DFT results

1. L12 Fe3Pt (space group Pm-3m): RPA@PBEsol (remark: doubtful: it includes the strain energy of another functional's geometry) energy relative to the P2/m structure -0.15 meV/atom